Q: What does r2SCAN+U give for Mn2O4V in P4_1, no. 76?
A: The unit cell volume (28 atoms) is 318.6 Å³.

Q: What does r2SCAN+rVV10 give for Tl2MgSnTe4 in I-42m?
A: The cell volume is 521.6 Å³ and the number of atoms in the cell is 16.